First-principles data

| compound | space group | case | functional | remark | result |
|---|---|---|---|---|---|
| monolayer α-In2Se3 (tetrahedral In down) on Ir(111) | - | - | r2SCAN+rVV10 with HSE06 band edges | this method failed a lab check: a barrier's change between two contacts, against spectra | Schottky barrier height for electrons 0.624 eV; Schottky barrier height for holes 0.913 eV |
| NiCoTe$_{4}$ | P2/m | - | r2SCAN+rVV10 | - | cell volume per atom 22.7 Å3/atom |
| LiCa$_{2}$InGe$_{2}$ | Pnma | - | r2SCAN | - | B/G 1.15; longitudinal acoustic velocity 4.95 km s⁻¹; transverse elastic wave velocity v$_{t}$ 3.14 km s⁻¹; average speed of sound 3.46 km s⁻¹; Debye temperature 365 K; minimum lattice thermal conductivity κ$_{min}$ 0.79 W m-1 K-1 |
| Ba2CuMgNi2F14 | P-1 | - | r2SCAN+U | - | F 2p orbital occupancy per atom 5.7; mean energy of the filled fluorine 2p states measured from the Fermi level -3.08 eV |
| Ti4Co3Cu | Pmmm | - | r2SCAN | - | CIE 1976 lightness 74; CIELAB red-green coordinate a* 1; yellowness (b*) -6; C* (CIELAB color) 6 |
| amorphous Al57Zn19Na14Si10 oxide | - | - | r2SCAN+rVV10 | a learned potential made the glass; this method failed its lab check; its conductivities tend to be low | Allen–Feldman thermal conductivity κ$_{AF}$ at 300 K 1.01 W m-1 K-1; thermal diffusivity κ/(ρc) at 300 K 0.426 mm²/s |
| AgTaO(SeO3)2 | Cmcm | - | r2SCAN+rVV10 | - | B/G 1.33; longitudinal acoustic velocity 4.14 km s⁻¹; transverse elastic wave velocity v$_{t}$ 2.54 km s⁻¹; average speed of sound 2.80 km s⁻¹; Debye temperature 348 K; minimum lattice thermal conductivity κ$_{min}$ 0.89 W m-1 K-1 |
| InSe (0001) [P-6m2] on hexagonal ScAl$_{3}$C$_{3}$ (0001) | - | - | r2SCAN+rVV10 | - | work of separation 0.868 J m-2; minimum interfacial distance 2.97 angstrom |
| Na2In2Bi2Sb5As | P21/m | - | r2SCAN | - | ΔH$_{f}$ -0.24 eV atom⁻¹ |
| (001)-oriented La$_{2}$Mg$_{4}$IrPd surface | Amm2 | terminated by a half-occupied layer of La over 2 Mg and Ir | r2SCAN | - | E$_{vac}$ − E$_{F}$ 3.03 eV |
| Sr$_{6}$ZnOs$_{2}$O$_{12}$ | C2/m | - | r2SCAN | - | electric field gradient V$_{zz}$ at Zn -5.28 ×10²¹ V/m²; electric field gradient asymmetry η at the zinc nucleus 0.06; size of the Zn NMR quadrupolar coupling C$_{Q}$ 15.6 MHz; highest-frequency Zn NQR line 4.67 MHz |
| NaMnAs$_{2}$O$_{7}$ | C2 | - | r2SCAN+U | - | crystal density 4.21 g/cc |
| CaSc$_{2}$Zn$_{6}$ | P6/mmm | - | r2SCAN | - | unscreened Drude plasma frequency ħω_p 4.52 eV; lowest principal unscreened plasma frequency 3.17 eV; ħω of the lowest plasmon 13.29 eV; localized surface plasmon resonance quality factor −ε$_{1}$/ε$_{2}$ at 633 nm 0.67; solar absorptance of an opaque sample 36 %; luminous transmittance T$_{lum}$ for a 10 nm thin film 41 % |
| PrNHCl | P6$_{3}$mc | - | r2SCAN | - | average Pr Bader charge 2.07 e; average N Bader charge -1.62 e; average H Bader charge 0.35 e; average Cl Bader charge -0.80 e |
| Rb6OTe2 | P-3m1 | - | r2SCAN+rVV10 | - | electric field gradient V$_{zz}$ at Rb -7.64 ×10²¹ V/m²; electric field gradient asymmetry η at the rubidium nucleus 0.61; size of the Rb NMR quadrupolar coupling C$_{Q}$ 24.7 MHz; highest-frequency Rb NQR line 13.1 MHz; electric field gradient V$_{zz}$ at O 2.88 ×10²¹ V/m²; electric field gradient asymmetry η at the oxygen nucleus 0.00 |
| Tb$_{2}$SiI$_{2}$ | P-3m1 | - | HSE06 | 4f levels left out | computed min. direct gap 0.74 eV |